First-principles data

[r²SCAN] Cu3Sn (P63/mmc), (10-11) surface, ending in 2 Cu over CuSn: mean in-plane tensile surface stress = 1.4 N/m
[r2SCAN+rVV10] W3MoSe6S2 (P3m1), at 600 K: 100 × F_cubic/F_harmonic at classical thermal displacements = 17, percent 4-phonon contribution to τ⁻¹ of heat-carrying phonons = 6, percentage of lattice thermal conductivity from wave-like tunnelling = 0.00